Calculations on L12 Pt3Mn with optB88-vdW yield a cell volume of 60.70 Å³ and a number of atoms in the cell of 4.
Calculations on Ni6SnSb [Pmm2] with r2SCAN meta-GGA yield a cell volume (Z = 1) of 100.2 Å³.
Calculations on YCd2SrTe4 [P2/m, #10] with r2SCAN meta-GGA yield a cell volume (8 atoms) of 257.5 Å³.
Calculations on Cs3(O2)2 [Fdd2] with r²SCAN+rVV10 yield a cell volume of 1315 Å³, a number of atoms in the cell of 56 and a volume per atom of 23.48 Å³.
With DFT (PBEsol), we obtain for V2CP MAX phase [P63/mmc, #194] a cell volume (Z = 2) of 86.17 Å³ and a volume per atom of 10.77 Å³.
Calculations on alpha-MgH2 [P42/mnm] with r²SCANh yield a cell volume of 60.00 Å³ and a number of formula units Z of 2.
Calculations on Os4LaCaB4 [P4/mmm, #123] with r²SCAN+rVV10 yield a cell volume (Z = 1) of 159.6 Å³.
With DFT (PBEsol), we obtain for GaZnAu2Pb [P3m1, #156] a cell volume of 106.3 Å³ and a number of formula units Z of 1.
Calculations on geikielite (TiMgO3) with r²SCAN+U yield a cell volume (hexagonal axes) of 307.8 Å³ and a number of formula units Z of 6.
Calculations on Hf2SbAs [P63/mmc, #194] with r2SCAN meta-GGA yield a cell volume of 173.2 Å³, a number of formula units Z of 2 and a volume per atom of 21.65 Å³.
With r2SCAN meta-GGA, we obtain for Rh4Mg3Ge [P4/mmm, #123] a cell volume of 113.9 Å³, a number of atoms in the cell of 8 and a volume per atom of 14.24 Å³.
With optB88-vdW, we obtain for Sn2NiAuPd [P3m1, #156] a cell volume (Z = 1) of 96.87 Å³.